Crystal	Space group	Case	experimental value	Method	Remark	Result
manganese nickel platinum antimonide (Mn2NiPtSb2)	P-4m2	double counting: fixed, kelvin: 600	-	PBEsol+DMFT at 600 K with a fixed double counting, paramagnetic	-	paramagnetic DMFT band gap 0.0 eV; largest long-lived local moment of the paramagnet along a single axis from dynamical mean-field theory 3.9 Bohr magnetons; largest DMFT instantaneous on-site magnetic moment (z component) 3.96 Bohr magnetons
Co-Ni compound Co2Ni	Pnma	double counting: fixed, kelvin: 600	-	PBEsol+DMFT at 600 K with a fixed double counting, paramagnetic	-	paramagnetic DMFT band gap 0.0 eV; mass enhancement m*/m from DFT+DMFT 2.5; electronic specific heat coefficient γ per formula unit from dynamical mean-field theory 61.9 mJ/(mol K²); largest long-lived local moment of the paramagnet along a single axis from dynamical mean-field theory 0.9 Bohr magnetons; largest DMFT instantaneous on-site magnetic moment (z component) 1.66 Bohr magnetons
lead titanium technetium oxide (Pb2TiTcO6)	Amm2	double counting: following, kelvin: 600	-	PBEsol+DMFT at 600 K, paramagnetic	-	paramagnetic DMFT band gap 0.8 eV; largest long-lived local moment of the paramagnet along a single axis from dynamical mean-field theory 2.5 Bohr magnetons; largest DMFT instantaneous on-site magnetic moment (z component) 2.74 Bohr magnetons
barium bismuth manganese fluoride (Ba3BiMnF5)	P4/nmm	double counting: following, kelvin: 600	-	PBEsol+DMFT at 600 K, paramagnetic	-	paramagnetic DMFT band gap 1.1 eV; largest long-lived local moment of the paramagnet along a single axis from dynamical mean-field theory 4.7 Bohr magnetons; largest DMFT instantaneous on-site magnetic moment (z component) 4.76 Bohr magnetons
NiAs-type cobalt(II) selenide	-	double counting: fixed, kelvin: 600	-	PBEsol+DMFT at 600 K with a fixed double counting, paramagnetic	-	paramagnetic DMFT band gap 0.0 eV; mass enhancement m*/m from DFT+DMFT 2.8; electronic specific heat coefficient γ per formula unit from dynamical mean-field theory 14.8 mJ/(mol K²); largest long-lived local moment of the paramagnet along a single axis from dynamical mean-field theory 0.8 Bohr magnetons; largest DMFT instantaneous on-site magnetic moment (z component) 1.59 Bohr magnetons
Fe2O3 (ferric oxide)	C2/m	double counting: following, kelvin: 600	Fe2O3 (hematite, R-3c): band gap 2.3 eV (298 K, n-type)	PBEsol+DMFT at 600 K, paramagnetic	-	paramagnetic DMFT band gap 3.8 eV; largest long-lived local moment of the paramagnet along a single axis from dynamical mean-field theory 4.7 Bohr magnetons; largest DMFT instantaneous on-site magnetic moment (z component) 4.75 Bohr magnetons
Zr-Mn-Co-Ir compound ZrMnCoIr	F-43m	double counting: fixed, kelvin: 600	-	PBEsol+DMFT at 600 K with a fixed double counting, paramagnetic	-	paramagnetic DMFT band gap 0.0 eV; largest long-lived local moment of the paramagnet along a single axis from dynamical mean-field theory 3.9 Bohr magnetons; largest DMFT instantaneous on-site magnetic moment (z component) 4.01 Bohr magnetons
cobalt palladium telluride (CoPd2Te2)	R-3m	double counting: fixed, kelvin: 600	-	PBEsol+DMFT at 600 K with a fixed double counting, paramagnetic	-	paramagnetic DMFT band gap 0.0 eV; largest long-lived local moment of the paramagnet along a single axis from dynamical mean-field theory 1.9 Bohr magnetons; largest DMFT instantaneous on-site magnetic moment (z component) 1.99 Bohr magnetons
dysprosium manganese carbide (DyMnC2)	Amm2	double counting: fixed, kelvin: 600	-	PBEsol+DMFT at 600 K with a fixed double counting, paramagnetic	4f levels left out; 4f moments left out	paramagnetic DMFT band gap 0.0 eV; long-time local moment from DMFT 1.8 Bohr magnetons; instantaneous local moment (DFT+DMFT) 2.52 Bohr magnetons
V5Sb4	I4/m	double counting: fixed, kelvin: 600	-	PBEsol+DMFT at 600 K with a fixed double counting, paramagnetic	-	paramagnetic DMFT band gap 0.0 eV; mass enhancement m*/m from DFT+DMFT 1.8; electronic specific heat coefficient γ per formula unit from dynamical mean-field theory 36.1 mJ/(mol K²); largest long-lived local moment of the paramagnet along a single axis from dynamical mean-field theory 0.7 Bohr magnetons; largest DMFT instantaneous on-site magnetic moment (z component) 2.13 Bohr magnetons
V3AsN	Cmcm	double counting: fixed, kelvin: 600	V3AsN (filled Re3B type, Cmcm): band gap 0 eV (a metal, no gap)	PBEsol+DMFT at 600 K with a fixed double counting, paramagnetic	-	paramagnetic DMFT band gap 0.0 eV; mass enhancement m*/m from DFT+DMFT 1.3; electronic specific heat coefficient γ per formula unit from dynamical mean-field theory 14.9 mJ/(mol K²); largest long-lived local moment of the paramagnet along a single axis from dynamical mean-field theory 0.3 Bohr magnetons; largest DMFT instantaneous on-site magnetic moment (z component) 1.87 Bohr magnetons
strontium nickel silicide (SrNi2Si)	Pmmn	double counting: fixed, kelvin: 600	-	PBEsol+DMFT at 600 K with a fixed double counting, paramagnetic	-	paramagnetic DMFT band gap 0.0 eV; mass enhancement m*/m from DFT+DMFT 1.2; electronic specific heat coefficient γ per formula unit from dynamical mean-field theory 4.1 mJ/(mol K²); largest long-lived local moment of the paramagnet along a single axis from dynamical mean-field theory 0.0 Bohr magnetons; largest DMFT instantaneous on-site magnetic moment (z component) 0.94 Bohr magnetons